Computed values

Task: estimate the r2SCAN+rVV10 result for Ba2BiSbTe5 [#36].
Answer: ΔEf -1.0 eV per atom

Q: What does DFT-r2SCAN give for Nd2O7Si2 [#92]?
A: The ΔEf is -3.4 eV per atom.

Task: estimate the DFT-r2SCAN result for intermetallic CaY2Cu6 [#191].
Answer: ΔEf -0.2 eV per atom

Q: What does MACE-MPA-0+D3(BJ) (machine-learned potential) give for Cd3O2S [#9]?
A: The ΔEf is -1.0 eV per atom.

Task: estimate the DFT-r2SCAN result for Ti5Rh6Ge [P2/m].
Answer: ΔEf -0.8 eV per atom

Task: estimate the DFT-r2SCAN result for TaON [C2/m].
Answer: ΔEf -2.1 eV per atom

Task: estimate the r2SCAN+rVV10 result for the nickel palladium telluride Ni3PdTe8 [#12].
Answer: ΔEf -0.2 eV per atom

Q: What does SG4 give for intermetallic SrAu2ZnSn [#5] (remark: doubtful: it includes the strain energy of another functional's geometry)?
A: The ΔEf is -0.5 eV per atom.